| Crystal | Symmetry | System | Theory | Remark | Result |
|---|---|---|---|---|---|
| C14H6Br2O2 | P-1 | - | r2SCAN+rVV10 | - | E_above_hull 282 meV/atom; cohesive energy E_c 5.50 eV per atom; theoretical density 2.23 g/cc |
| PtAg2In | I-4m2 | - | r2SCAN | - | phonon-limited basal-plane resistivity at 300 K 6.428 μΩ-cm; phonon-limited resistivity along the c axis at 300 K 5.095 μΩ-cm; λ 0.307; mean free path of electrons at 300 K 16.26 nm |
| Zr2MoO4(PO4)2 | Pbcn | - | r2SCAN with spin–orbit coupling | - | spin-splitting energy ΔE (VB) 0.00 meV; k-linear spin-splitting coefficient of the valence band 0.00 eV Å; conduction-electron spin splitting 0.00 meV; spin-splitting parameter α of the conduction band 0.00 eV Å |
| amorphous Si46N34C20 at 2.993 g/cm³ | - | - | r2SCAN+rVV10 | a learned potential made the glass | ε_∞ 5.58; static dielectric constant 10.2 |
| Li4RhSbO6 | C2 | - | r2SCAN | - | per-axis rms displacement of Li atoms from equilibrium at 298 K 0.131 Å; per-axis rms displacement of Rh atoms from equilibrium at 298 K 0.057 Å; per-axis rms displacement of Sb atoms from equilibrium at 298 K 0.059 Å; per-axis rms displacement of O atoms from equilibrium at 298 K 0.076 Å |
| RaTeO3 | P21/m | - | r2SCAN | - | E_above_hull 0.0 meV/atom; cohesive energy E_c 4.50 eV per atom; theoretical density 6.65 g/cc; SOC-corrected formation energy -2.036 eV per atom |
| Ba5Dy8Zn4O21 | I4/m | - | r2SCAN | - | formation energy from the elements -3.2 eV per atom |
| carbon disulphide | Cmce | under 0.5 GPa | rVV10 | - | volume per atom 24 Å3/atom |
| Ti2AlN | P63/mmc | - | revPBE | - | volume per atom 13 Å3/atom |
| MgTiIr2 | Fm-3m | - | r2SCAN | - | E_above_hull 0.0 meV/atom; cohesive energy E_c 6.02 eV per atom; theoretical density 13.02 g/cc; SOC-corrected formation energy -0.844 eV per atom |
| LiSmCu2P2 | P-3m1 | - | r2SCAN | - | bulk modulus B_0 97 GPa |
| Lu2ZrIn | P4/mmm | at the lattice parameters of Sc2ZrIn | r2SCAN | - | lowest optical phonon frequency at Γ (imaginary shown as negative) 90.57 cm-1 |